{"compound": "wurtz-stannite CZSiS", "system": "temperature: 300", "method": "r2SCAN", "highest principal lattice thermal conductivity (LTC) at 300 K from an r2SCAN phonon BTE calculation [W/mK]": 8.69, "isotropic average of the lattice thermal conductivity tensor at 300 K without isotopic disorder (phonon Boltzmann equation, r2SCAN meta-GGA) [W/mK]": 7.81, "r2SCAN BTE 4ph share of heat-carrying phonon scattering at T = 300 K [%]": 13, "Λ_50 at 300 K (phonon BTE, r2SCAN) [nm]": 194.2}